Computed values

When InTi4N3 (P63/mmc) is calculated with DFT (r2SCAN), the strain at the best match to ZnO(0001) that keeps its symmetry is 7.1 %, the smallest cell that fits ZnO(0001) within 2% is 145 Å², the strain at the best simple match to ZnO(0001) that keeps its symmetry is 7.1 % and the strain at the best simple match to ZnO(0001) is 7.1 %.